Within HSE12s, AgAl₂Ni (Fm-3m, no. 225) is found to have a volume of the conventional unit cell of 222.1 Å³ and a number of formula units Z of 4.
AlGaPt₅ (P4/mmm, no. 123) was studied in DFT (LDA), where its cell volume V (Z = 1) equals 105.7 Å³.
Within DFT-r2SCAN, In₂NTi₆ (I4/mmm, no. 139) is found to have a volume of the unit cell (Z = 2) of 290.7 Å³.
La4O4SeS2 (Amm2) was studied in DFT-r2SCAN, where its unit cell volume equals 452.1 Å³ and its number of atoms in the cell equals 22.
Cl₂HfN₂Ti (P2/c, no. 13) was studied in r2SCAN+rVV10, where its unit cell volume equals 215.0 Å³ and its number of formula units Z equals 2.
HfN₈Ti₇ (P2/m, no. 10) was studied in DFT-PBEsol, where its conventional cell volume equals 153.4 Å³ and its number of formula units Z equals 1.
Ru2Co (P-62m) was studied in DFT-PBEsol, where its volume of the unit cell equals 73.69 Å³ and its number of formula units Z equals 2.
Within vdW-DF2, NbO₆Sr₂Ti (I4/m, no. 87) is found to have a conventional cell volume (Z = 2) of 268.4 Å³ and a volume per atom of 13.42 Å³.
B₂CuFe (Imm2, no. 44) was studied in OFR2, where its volume of the unit cell (8 atoms) equals 72.41 Å³ and its volume per atom equals 9.052 Å³.
ordered BaZr₀.₅Ti₀.₅O₃ (P4mm, no. 99) was studied in DFT-PBEsol, where its cell volume (10 atoms) equals 138.1 Å³.
Within EAM (force field), CoNi₂Pt (R3m, no. 160) is found to have a volume of the unit cell (hexagonal axes, Z = 3) of 142.9 Å³ and a volume per atom of 11.91 Å³.
B₁₂Ti₇Tl₂ (P-6m2, no. 187) was studied in DFT-r2SCAN, where its cell volume V equals 217.3 Å³ and its number of atoms in the cell equals 21.